Calculated properties

HSE06 predicts that triclinic ordered ReTe1.5S0.5 (P-1) has a calculated band gap of 0.90 eV. HSEsol predicts that double perovskite Cs2AgGaBr6 (Fm-3m) has a calculated band gap of 1.04 eV. rSCAN predicts that HfSn2SiO8 (Pmmm) has a calculated band gap of 2.29 eV. AM05 gives PtS (P42/mmc) (-3% biaxial strain in the (001) plane) a calculated band gap of 0.19 eV. When unstrained PtS (tetragonal, B17, P42/mmc) is measured, the optical gap is 0.8 eV (polycrystal). HSE06 predicts that tetragonal LiI3 (P42/m) has a calculated band gap of 2.13 eV. rev-vdW-DF2 predicts that monoclinic ordered BSe0.5S0.5 (Cm) has a calculated band gap of 1.82 eV. HSE06 gives rhombohedral CaLa2ZrO6 (R3) a calculated band gap of 5.97 eV. G0W0 with spin-orbit coupling predicts that CdGa2Ge2Te2Cl2 (P-3m1) has a calculated band gap of 1.58 eV. r2SCAN predicts that NaF3 (Pnnm) has a calculated band gap of 2.88 eV. revTPSS gives rhombohedral ordered Mg0.2Zn0.8S (R3m) (ε_biax = +3% in the (0001) plane) a calculated band gap of 2.20 eV. GW (G0W0 from PBEsol) gives zinc-blende BeSe a calculated band gap of 3.67 eV. Experimentally, it has a band gap of 4.3 eV (adamantine, 300 K). vdW-DF2 predicts that hexagonal NiSe (P63/mmc) (lattice fixed to that of NiS) has a calculated band gap of 0.00 eV. r2SCAN predicts that rhombohedral LiNdS2 (R-3m) (remark: 4f levels left out) has a calculated band gap of 2.14 eV. HSE06 predicts that 2H-GeC (1.5 GPa) has a calculated band gap of 3.27 eV. GW (G0W0 from r2SCAN) gives orthorhombic K2PdS2 (Immm) (start: r²SCAN) a calculated band gap of 2.53 eV. r2SCAN+rVV10 predicts that rhombohedral BiAu3I6 (R-3) has a calculated band gap of 2.28 eV. r2SCANh predicts that alpha-ZrNI (Pmmn) has a calculated band gap of 2.27 eV. HSE06 predicts that ZnAlSbSe (Pmn21) has a calculated band gap of 1.53 eV. PBE gives TiTaNbCo9 (Amm2) (+2% uniaxial strain along [100]) a calculated band gap of 0.00 eV. r2SCAN+rVV10 predicts that hexagonal CuS (P-6m2) has a calculated band gap of 0.00 eV. GW (G0W0 from PBE) gives rock-salt SrS a calculated band gap of 3.88 eV. As measured, SrS (Fm-3m) has a band gap of 4.3 eV (face-centred cubic). HSE06 gives trigonal Cs3As2Cl9 (P-3m1) a calculated band gap of 3.21 eV. HSE06 gives monoclinic BiSb3O8 (C2) a calculated band gap of 3.87 eV. optB88-vdW predicts that hexagonal close-packed Pb has a calculated band gap of 0.00 eV. Experiment gives Pb (Fm-3m) a band gap of 0 eV (a metal, no gap).